Simulation summary

Within r2SCAN+DMFT at 600 K, paramagnetic, As2Ni5O12 (space group C2/m, #12) is found to have a largest equal-time local moment along one axis in DMFT of 1.61 μB, a largest screened local moment along one axis from paramagnetic DMFT of 1.41 μB and a DMFT bandgap Eg in the PM phase of 0.0 eV. monoclinic CuMnO2 was studied in r2SCAN+DMFT at 600 K, paramagnetic, where its largest equal-time local moment along one axis in DMFT equals 3.96 μB, its largest screened local moment along one axis from paramagnetic DMFT equals 3.90 μB and its calculated energy gap of the paramagnetic state from dynamical mean-field theory equals 1.62 eV. NaNi4O8 (sodium nickel oxide) (space group C2/m, #12) was studied in r2SCAN+DMFT at 600 K, paramagnetic, where its largest equal-time local moment along one axis in DMFT equals 1.30 μB and its largest screened local moment along one axis from paramagnetic DMFT equals 0.89 μB.